{"compound": "wurtzite MgTe", "system": "Sb_Te, in the growth that favours it most", "method": "r²SCAN+rVV10 with HSE06 band edges", "formation energy for EF in the middle of the band gap [eV]": 0.80}
{"compound": "MgSO4·H2O", "space_group": "C2/c", "system": "Zn_Mg, in the growth that favours it most", "method": "r²SCAN with HSE06 band edges", "formation energy for EF in the middle of the band gap [eV]": 0.10}
{"compound": "MgCN2", "space_group": "R-3m", "system": "Sc_Mg, in the growth that favours it most", "method": "r²SCAN with HSE06 band edges", "remark": "further charges may be stable", "formation energy for EF in the middle of the band gap [eV]": 1.52}
{"compound": "ordered Mg0.4Cd0.2Zn0.4Te", "space_group": "I-4m2", "system": "Al_Zn, in the growth that favours it most", "method": "r²SCAN+rVV10 with HSE06 band edges", "remark": "further charges may be stable", "formation energy for EF in the middle of the band gap [eV]": 0.08}
{"compound": "LaY7O12", "space_group": "C2/c", "system": "interstitial H, in the growth that favours it most", "method": "r²SCAN with HSE06 band edges", "remark": "further charges may be stable", "formation energy for EF in the middle of the band gap [eV]": 0.83}
{"compound": "HgP2", "space_group": "Pna21", "system": "C_P, site 4a at 0.01 0.73 0.15, in the growth that favours it most", "method": "r²SCAN with HSE06 band edges", "formation energy for EF in the middle of the band gap [eV]": 2.19}
{"compound": "Ba2Ca(BO3)2", "space_group": "C2/m", "system": "Li_Ca, in the growth that favours it most", "method": "r²SCAN with HSE06 band edges", "remark": "further charges may be stable", "formation energy for EF in the middle of the band gap [eV]": -0.28}
{"compound": "Mg3TeSe2", "space_group": "Cc", "system": "F on Te's site, in the growth that favours it most", "method": "r²SCAN+rVV10 with HSE06 band edges", "formation energy for EF in the middle of the band gap [eV]": 1.35}
{"compound": "BaIn2O4", "space_group": "P21/m", "system": "Sn_In, site 2e at 0.84 0.25 0.89, in the growth that favours it most", "method": "r²SCAN with HSE06 band edges", "formation energy for EF in the middle of the band gap [eV]": -0.57}
{"compound": "orthorhombic Sb2Se3", "space_group": "Pnma", "system": "Er_Sb, site 4c at 0.03 0.25 0.17, in the growth that favours it most", "method": "r²SCAN+rVV10 with HSE06 band edges", "formation energy for EF in the middle of the band gap [eV]": 0.35}
{"compound": "MgZnSeS", "space_group": "R3m", "system": "Sm on Zn's site, in the growth that favours it most", "method": "r²SCAN with HSE06 band edges", "remark": "further charges may be stable", "formation energy for EF in the middle of the band gap [eV]": 1.29}
{"compound": "AgMg2GaS4", "space_group": "I-42m", "system": "V_Ag, in the growth that favours it most", "method": "r²SCAN with HSE06 band edges", "remark": "further charges may be stable", "formation energy for EF in the middle of the band gap [eV]": 0.37}